compound  symmetry  case  method  remark  result
C2 S1 Sb1 V4  P-6m2, no. 187  -  r2SCAN meta-GGA  metallic, and in good metals electrons carry most of the heat  bulk over shear modulus 2.05; longitudinal sound speed 6.24 km/s; transverse sound speed 3.39 km/s; mean sound speed 3.79 km/s; Debye temperature 487 K; minimum lattice thermal conductivity 1.4 W/(m K)
Ag1 Al1 Zr2  I4/mmm, no. 139  at the lattice parameters of Zr<sub>2</sub>ZnAl  HSE06 hybrid DFT  -  density of states within about 0.2 eV of the Fermi level 0.613 states/eV per atom; mean Fermi velocity 4.838 10⁵ m/s
Al5 Sr1  P6/mmm, no. 191  -  r2SCAN meta-GGA  -  states at the Fermi level per eV per atom of its element (Sr 4d) 0.35; states at the Fermi level per eV per atom of its element (Al 3p) 0.28
Cd1 Mg5 O6  C2/m, no. 12  p-type conduction  r²SCAN + SOC  -  Seebeck coefficient at 900 K (doping 1e+18 per cm³) 746 μV/K; Seebeck coefficient at 900 K (doping 1e+19 per cm³) 548 μV/K; Seebeck coefficient at 900 K (doping 1e+20 per cm³) 353 μV/K; Seebeck coefficient at 900 K (doping 1e+21 per cm³) 180 μV/K